Computed values

We ran optB86b-vdW on rhombohedral CoAc2Si (No. 160) and found that its volume of the unit cell (hexagonal axes, Z = 3) is 343.9 Å³ and its volume per atom is 28.66 Å³. We ran PBEsol on GaAlP2 (R3m) and found that its volume of the unit cell (hexagonal axes) is 243.0 Å³, its number of atoms in the cell is 12 and its volume per atom is 20.25 Å³. When orthorhombic GaBeAsTe (No. 31) is calculated with r2SCAN+rVV10, the volume of the unit cell (8 atoms) is 179.4 Å³. When B2 ruthenium monoaluminide (No. 221) is calculated with HSE06, the volume of the unit cell is 26.24 Å³ and the number of formula units Z is 1.